First-principles data

Compound  System  Theory  Remark  Dopant-induced potential step at the SiO2/Si0.75Ge0.25 interface (positive when SiO2 bands rise relative to Si0.75Ge0.25) [eV]
gallium substituted for germanium or silicon at the interface between SiO2 and the Si0.75Ge0.25(001) substrate  2D concentration of 1.66×10¹⁴ atoms per cm²  r2SCAN meta-GGA  a nearly equal site gives another shift; includes band bending; an idealized interface; this method failed its lab check  0.30